## Ga12SbAs4P7 (Cm)
r2SCAN+rVV10 results
unit cell volume (Z = 2): 1031 Å³
volume per atom: 21.48 Å³

## Ba2LaNbO6 (C2/m)
r2SCAN results
unit cell volume: 323.8 Å³
number of formula units Z: 2
volume per atom: 16.19 Å³

## Rh2CoAs (I4/mmm)
PBEsol results
unit cell volume: 103.4 Å³
number of atoms in the cell: 8
volume per atom: 12.93 Å³

## SrZn3Al (I4mm)
HSE06 results
unit cell volume (Z = 2): 212.4 Å³